Computed values

We ran r²SCAN on MgBeSi2As4 (space group I-4) (at 600 K) and found that its frequency below which heat is carried in 100 nm grains (50%) is 82 cm-1 and its frequency below which heat is carried in 100 nm grains (90%) is 143 cm-1.
When monoclinic Bi1 Mg3 Pd1 (space group P2₁/m) is calculated with r²SCAN, the states at the Fermi level is 0.30 per eV per atom.
We ran r²SCAN+rVV10 with HSE06 band edges on a N vacancy defect in triclinic C₆H₆N₄O₃Pb (space group P1̄) (2i Wyckoff site with reduced coordinates (0.32, 0.63, 0.91)) (remark: further charges may be stable; Its formation energy is below zero at every Fermi level, so either the crystal takes up this defect in bulk, or a competing phase that would limit it isn't listed) and found that its unpaired electrons (charge +1) is 0.00 and its unpaired electrons (charge 0) is 1.
When cubic Al1 Co2 Si1 (space group Fm3̄m) ((110) biaxial strain, ε = +0.8%) is calculated with DFT-LDA, the net magnetic moment is 0.23 μB/atom.
When hexagonal Ge2 La1 Ni3 (space group P6₃/mmc) is calculated with r²SCAN, the permittivity at 633 nm (ε1) is -0.81 and the permittivity at 633 nm (ε2) is 15.
We ran r²SCAN on tetragonal Al1 Si2 Yb2 (space group P4/mbm) and found that its rms displacement at 298 K (Yb, c) is 0.072 Å, its rms displacement at 298 K (Yb, perpendicular to c) is 0.077 Å, its rms displacement at 298 K (Al, c) is 0.107 Å, its rms displacement at 298 K (Al, perpendicular to c) is 0.085 Å, its rms displacement at 298 K (Si, c) is 0.076 Å and its rms displacement at 298 K (Si, perpendicular to c) is 0.077 Å.
When the P self-interstitial in tetragonal Ge1 Mg1 P2 (space group I4̄2d) is calculated with r²SCAN with HSE06 band edges, the unpaired electrons (charge +3) is 0.00, the unpaired electrons (charge +1) is 0.00, the unpaired electrons (charge 0) is 1 and the unpaired electrons (charge -1) is 0.00.
When monoclinic Hf4 In1 Ti1 (space group C2/m) is calculated with r²SCAN, the sizes of spin moments (with spin-orbit coupling, Ti) is 0.79 μB and the net spin moment (with spin-orbit coupling) is 0.74 μB per formula unit.
When a C-for-N substitution next to a Ge-for-Ga substitution in wurtzite GaN is calculated with HSE (remark: the host may rearrange around C_N(+3)), the binding energy (positive if they attract) (Fermi level at the valence band's top) is 0.03 eV.
When monoclinic La1 S6 Sb3 (space group P2₁/m) is calculated with r²SCAN+rVV10, the elastic constant (C11) is 48.2 GPa, the elastic constant (C12) is 25.8 GPa, the elastic constant (C13) is 19.1 GPa, the elastic constant (C22) is 95.0 GPa, the elastic constant (C23) is 22.9 GPa and the elastic constant (C33) is 44.2 GPa.
When tetragonal Al3 Hf2 (space group P4/m) is calculated with r²SCAN, the states at Fermi level with spin-orbit coupling is 0.48 per eV per atom and the cohesive energy with spin-orbit coupling is 5.01 eV/atom.
When monoclinic Ti2 Zn1 Zr2 (space group C2/c) is calculated with r²SCAN, the states at the Fermi level per eV per atom of its element (Zr 4d) is 0.88, the states at the Fermi level per eV per atom of its element (Ti 3d) is 1.08 and the states at the Fermi level per eV per atom of its element (Zn 3d) is 0.020.
We ran r²SCAN on orthorhombic Ca1 Sn5 (space group Immm) and found that its interband ε2 (3 eV) is 8.5 and its interband ε2 (5 eV) is 5.3.
When MgFeBr4 (space group C2/m) is calculated with r²SCAN+U+rVV10, the volume is 26.0 Å³/atom.
When a neutral Zr-on-As antisite in Zr4C2SbAs (space group P-6m2) (32-atom cell, from the pure elements) is calculated with r²SCAN, the formation energy is 4.55 eV.
We ran MACE-MPA-0 (machine-learned potential) on trigonal Ca3 Nb2 O9 Ti1 (space group P3̄m1) and found that its lowest optical phonon at the zone centre (negative if imaginary) is -158.0 cm⁻¹.
When monoclinic Mg1 N5 Zr4 (space group C2/m) is calculated with r²SCAN, the formation energy is -1.81 eV/atom.
When orthorhombic Au1 Cu1 Y1 (space group Cmcm) is calculated with r²SCAN, the nearest neighbours (Cu–Cu) is 2.36 Å, the nearest neighbours (Cu–Au) is 2.66 Å and the nearest neighbours (Y–Cu) is 2.94 Å.
When monoclinic Ag2 Mn1 Ni1 O4 (space group P2/m) is calculated with r²SCAN+U, the elastic constant (C11) is 227 GPa, the elastic constant (C12) is 78.7 GPa, the elastic constant (C13) is 97.7 GPa, the elastic constant (C22) is 244 GPa, the elastic constant (C23) is 93.6 GPa and the elastic constant (C33) is 423 GPa.
We ran DD-r²SCANH on vacancy-ordered double perovskite Cs2TeBr6 (space group Fm-3m) (on the lattice of Cs2TeCl6) and found that its computed smallest direct gap is 3.511 eV.
When a random alloy of Cu2Zn0.5Mg0.5SiS4 (space group Pmn21) is calculated with r²SCAN, the mean nearest neighbour distances (Zn–S) is 2.36 Å and the mean nearest neighbour distances (Mg–S) is 2.45 Å.
When hcp Ru (space group P63/mmc) (-2% uniaxial strain along [1-100]) is calculated with EAM (force field) (remark: without LO-TO splitting), the highest zone-center phonon frequency is 321 cm-1.
When the (131) surface of Fe3Ni2Pd (space group Cmmm) (ending in Fe3Ni2Pd over Fe3Ni2Pd) is calculated with r²SCAN, the moment within spheres of topmost atoms (Fe) is 3.19 μB, the moment within spheres of topmost atoms (Ni) is 0.82 μB and the moment within spheres of topmost atoms (Pd) is 0.32 μB.
We ran AM05 on Cu5InP (space group P4/mmm) and found that its density of states within about 0.2 eV of the Fermi level is 0.273 states/eV per atom.
We ran r²SCAN on monoclinic B3 Ca4 Lu1 O10 (space group Cm) and found that its energy above hull is 7 meV/atom, its cohesive energy is 6.54 eV/atom and its density is 3.99 g/cm³.
We ran r²SCAN on cubic Ir1 Si1 V1 (space group F4̄3m) and found that its energy above hull is 62 meV/atom, its cohesive energy is 6.23 eV/atom, its density is 9.67 g/cm³ and its formation energy with spin-orbit coupling is -0.735 eV/atom.
We ran r²SCAN+rVV10 shifted to the HSE06 gap on orthorhombic Cu1 La2 Rb1 S1 Se3 (space group Cmcm) and found that its computed onset above band gap is 0.95 eV, its onset of direct absorption at 10 per μm is 3.19 eV, its direct absorption at 589 nm is 0.49 per μm and its efficiency of an ideal solar cell 0.5 μm thick by direct absorption is 11.5 %.
We ran r²SCAN with spin–orbit coupling on holes in the valence band of rhombohedral As4 Cd1 In4 S1 (space group R3m) (remark: The undoped crystal's own electrons and holes change the coefficient by 10 μV/K or more up to 10¹⁸ per cm³ at 300 K, up to 10¹⁹ at 600 K and up to 10²⁰ at 900 K, and the second set's often at heavier doping and lower temperature too. Those values, of which some even have their sign reversed, hang on the gap, and on giving electrons and holes the same relaxation time. r2SCAN usually makes a gap too narrow. HSE06 gives these bands a gap of 0.39 eV) and found that its Seebeck coefficient at 900 K (doping 1e+18 per cm³) is -99 μV/K, its Seebeck coefficient at 900 K (doping 1e+19 per cm³) is 31 μV/K, its Seebeck coefficient at 900 K (doping 1e+20 per cm³) is 184 μV/K and its Seebeck coefficient at 900 K (doping 1e+21 per cm³) is 86 μV/K.
We ran HSE06+D3 on monoclinic Mn2 Se1 Te2 (space group C2/m) (remark: the magnetic order is undecided) and found that its largest atomic moment is 4.29 μB, its magnetisation is 0.03 T and its lead of parallel spins over the best other order is -34 meV per magnetic atom.
We ran HSEsol on tetragonal Al1 Ga2 In1 Sb4 (space group P4̄2m) and found that its computed band gap is 0.84 eV.
When hexagonal Mn1 Ta2 V3 (space group P6₃/mmc) is calculated with r²SCAN, the quadrupole coupling size (V) is 0.705 MHz, the highest NQR line (V) is 0.150 MHz, the field gradient Vzz (Mn) is -1.51 ×10²¹ V/m², the field gradient's asymmetry (Mn) is 0.00, the quadrupole coupling size (Mn) is 12.1 MHz and the highest NQR line (Mn) is 3.62 MHz.
When NaBa3TaO6 (space group R-3c) is calculated with r²SCAN, the shear modulus is 43.5 GPa, the Young's modulus is 113 GPa, the Poisson ratio is 0.30, the density is 6.47 g/cm³, the hydrostatic bulk modulus is 92.9 GPa and the universal anisotropy index is 0.16.